Calculated properties

- rhombohedral LaOF (R-3m): DFT-PBE conventional cell volume (hexagonal axes) 291.7 Å³, number of atoms in the cell 18
- Zn2SiGeSe6 (R3): rVV10 conventional cell volume (hexagonal axes) 692.7 Å³, number of formula units Z 3, volume per atom 23.09 Å³
- InAl4P4N (R3m): BEEF-vdW conventional cell volume (hexagonal axes) 593.0 Å³, number of atoms in the cell 30, volume per atom 19.77 Å³
- ErFe2Si2 (I4/mmm): DFT-r2SCAN conventional cell volume 152.8 Å³, number of formula units Z 2, volume per atom 15.28 Å³
- Cu2UF6 (P321): DFT-r2SCAN conventional cell volume (Z = 1) 109.6 Å³, volume per atom 12.18 Å³
- Fe4C2AsSe (P-6m2): MACE-MPA-0 (machine-learned potential) conventional cell volume (8 atoms) 89.41 Å³
- Na4MnFe3O8 (P2/m): PBE+U conventional cell volume (16 atoms) 176.2 Å³
- ThVN3 (Ima2): DFT-r2SCAN conventional cell volume (Z = 4) 237.0 Å³
- Pb3Zr2O7 (I4/mmm): DFT-PBEsol conventional cell volume (Z = 2) 358.1 Å³
- NbRuGe (P-6m2): DFT-r2SCAN conventional cell volume 46.05 Å³, number of formula units Z 1
- Zr6In4AlGa (I4/mmm): r2SCAN+SOC conventional cell volume 502.3 Å³, number of atoms in the cell 24, volume per atom 20.93 Å³
- WGaSi (P6222): DFT-r2SCAN conventional cell volume (Z = 12) 513.4 Å³
- Pb3HfNb2O9 (Cmmm): DFT-PBEsol conventional cell volume (30 atoms) 402.4 Å³, volume per atom 13.41 Å³
- Mg4ZnSTeSe3 (P1): DFT-PBEsol conventional cell volume 258.2 Å³, number of atoms in the cell 10
- FeCoB2 (Amm2): DFT-PBEsol conventional cell volume (8 atoms) 61.62 Å³, volume per atom 7.703 Å³
- W2B (I4/mcm): optB88-vdW conventional cell volume (Z = 4) 149.2 Å³
- CuAgSn (R-3m): DFT-PBEsol conventional cell volume (hexagonal axes, 18 atoms) 338.2 Å³
- BaPd4As4 (I422): DFT-r2SCAN conventional cell volume 374.4 Å³, number of formula units Z 2, volume per atom 20.80 Å³
- NdCoAl4 (Pmma): DFT-r2SCAN conventional cell volume (12 atoms) 210.2 Å³
- TiZr2S2Se4 (C2/m): r2SCAN+D3(BJ) conventional cell volume (18 atoms) 421.2 Å³, volume per atom 23.40 Å³
- Bi7Sb (R3m): AM05 conventional cell volume (hexagonal axes) 825.8 Å³, number of formula units Z 3
- Li4PbO4 (C2): DFT-r2SCAN conventional cell volume (Z = 2) 199.1 Å³, volume per atom 11.06 Å³
- Cs2NiO2 (I4/mmm): DFT-PBE conventional cell volume (Z = 2) 274.9 Å³, volume per atom 27.49 Å³
- zinc-blende GaN: DFT-PBE conventional cell volume (8 atoms) 94.15 Å³